Computed values

r2SCAN+U+rVV10 gives NiCo2SnO6 (space group C2/m) a conventional cell volume of 208.0 Å³ and a number of atoms in the cell of 20.